Computed values

Crystal, Symmetry, Case, Theory, Remark, Result
Cu3TaS4, Pmn21, -, r2SCAN, -, mean Bader effective charge QB of Cu 0.58 e; mean Bader effective charge QB of Ta 2.01 e; mean Bader effective charge QB of S -0.94 e
RuAl (110) on a ZrO2 (111) (baddeleyite structure) substrate, -, -, r2SCAN+rVV10, this method failed a lab check: a work of adhesion's change between two substrates, interfacial work of separation 1.54 J/m^2; W_adh (upper limit 2 × metal surface energy) 1.54 J/m^2; equilibrium wetting angle θeq 115 deg
double half-Heusler Ti2Ni2InSb, -, -, r2SCAN, -, valence-band Fröhlich constant 0.285; h⁺ polaron binding energy 10 meV; effective LO phonon energy ħω_LO 35 meV
Hf3AlN (001) on top of V2B3 (010), -, -, r2SCAN+rVV10, -, interfacial work of separation 4.86 J/m^2; closest atomic contact across the interface 2.26 Å; contact potential difference Φ(Hf3AlN) − Φ(V2B3) -0.21 eV
Zn4TeSe3, "R3m, No. 160", T/K = 300, r2SCAN+rVV10, -, lattice thermal conductivity 12 W m-1 K-1; isotopically pure lattice thermal conductivity 13 W m-1 K-1; polycrystalline lattice thermal conductivity (100 nm grain size) 5.8 W m-1 K-1; phononic thermal diffusivity 7.2 mm²/s; isochoric heat capacity per unit volume 1.66 MJ/(m³ K); specific-heat-weighted anharmonic phonon linewidth in percent of frequency 1.0
ThCr2Si2-type NdCo2Si2, -, -, r2SCAN, -, Nd 5d partial density of states at the Fermi level per eV per Nd atom 0.51; Co 3d partial density of states at the Fermi level per eV per Co atom 0.63; Si 3p partial density of states at the Fermi level per eV per Si atom 0.18
Al8Ta6O27F, "P1, No. 1", -, r2SCAN, -, elastic modulus c45 3.5 GPa; elastic modulus c46 -0.2 GPa; elastic modulus c56 -7.3 GPa
Cd3ZnTe4, "I-42m, No. 121", "Te_Cd defect, crystallographic site 4d, (x, y, z) = (0, 0.5, 0.25)", r2SCAN+rVV10 with HSE06 band edges, -, "E_ZPL (electron capture, initial charge +1) 1.23 eV; Franck–Condon relaxation energy on electron trapping by the +1 charge state 0.43 eV; mean phonon energy of the q → q − 1 electron-capture transition with q = +1 14 meV; lower limit on the Huang–Rhys factor for electron capture by a center of charge +1 30.2; classical electron capture barrier ΔEb (initial charge +1) 0.38 eV; emission peak energy for radiative electron capture in charge state +1 0.81 eV"